Ag5Zn3 (space group P4/mmm); r2SCAN; cell volume V (8 atoms) 127.8 Å³
L10 FePd (space group #123); r2SCAN; unit cell volume (2 atoms) 27.42 Å³; volume per atom 13.71 Å³
Sb₃Se₂ (space group #12); PBEsol; unit cell volume (Z = 2) 270.4 Å³; volume per atom 27.04 Å³
AuZrAsO₅ (space group #15); HSE06; cell volume V 474.6 Å³; number of atoms in the cell 32
Mg₂In₂Te₅ (space group #164); r2SCAN+rVV10; cell volume 290.8 Å³; number of formula units Z 1; volume per atom 32.31 Å³
CoZnTe2 (space group R3m); PBEsol; volume of the conventional unit cell (hexagonal axes) 300.7 Å³; number of formula units Z 3; volume per atom 25.05 Å³
AlB2-type LuB₂; PBEsol; unit cell volume 32.74 Å³; number of formula units Z 1; volume per atom 10.91 Å³
Pt₃Cd (space group #65); r2SCAN; unit cell volume 128.0 Å³; number of atoms in the cell 8
Bi₃SbSSeTe₄ (space group #8); rVV10; cell volume V 657.4 Å³; number of atoms in the cell 20; volume per atom 32.87 Å³
MgScAlTe4 (space group I-4); HSE06; unit cell volume 486.6 Å³; number of formula units Z 2; volume per atom 34.76 Å³
Fe₁₃Co₃ (space group #123); r2SCAN; unit cell volume 184.7 Å³; number of atoms in the cell 16
Sc₂AlN₃ (space group #139); PBE; cell volume V (Z = 2) 127.7 Å³; volume per atom 10.64 Å³